Within r²SCAN+rVV10, KGaCr2O8 (potassium gallium chromium oxide) (space group C2/m) is found to have a unit cell volume of 341.8 Å³ and a number of formula units Z of 2.